DFT results

DFT (PBEsol) predicts that GaInN$_2$ (P$\bar{4}$m2) has a unit cell volume of 53.26 Å³ and a number of formula units Z of 1. r²SCAN+D3(BJ) predicts that TiNAt (Pmmn) has a volume of the conventional unit cell (6 atoms) of 130.6 Å³. hybrid DFT (HSE06) gives Ga$_4$Si$_2$SeS (I$\bar{4}$) a volume of the conventional unit cell of 359.4 Å³ and a number of atoms in the cell of 16. DFT (r2SCAN) gives rock-salt LaS (Fm$\bar{3}$m) a volume of the conventional unit cell of 204.2 Å³ and a number of atoms in the cell of 8. SCAN gives Mg5Pd (P4/mmm) a unit-cell volume (Z = 1) of 119.9 Å³ and a volume per atom of 19.98 Å³. hybrid DFT (HSE06) predicts that AuRaTeF (P4/nmm) has a cell volume V (8 atoms) of 207.3 Å³ and a volume per atom of 25.91 Å³. MACE-MPA-0 (machine-learned potential) gives Ba$_3$P$_2$O$_2$Se$_6$ (P$\bar{3}$m1) a unit cell volume of 371.7 Å³ and a number of formula units Z of 1. DFT (PBE) gives TlSbSe$_2$ (P2$_1$/m) a unit cell volume of 478.7 Å³ and a number of formula units Z of 4. DFT (r2SCAN) gives ZrCu$_2$Te$_3$ (C2/m) a volume of the conventional unit cell of 610.8 Å³, a number of formula units Z of 4 and a volume per atom of 25.45 Å³. DFT (r2SCAN) gives SnHgAg$_2$Se$_2$S$_2$ (C2) a volume of the conventional unit cell (Z = 2) of 420.6 Å³. PBE+D3(BJ) predicts that Mo$_2$S$_3$Te (Imm2) has a cell volume V of 458.0 Å³, a number of formula units Z of 4 and a volume per atom of 19.08 Å³. MACE-MPA-0 (machine-learned potential) predicts that CoFe$_4$ (Fmmm) has a unit cell volume (20 atoms) of 235.4 Å³.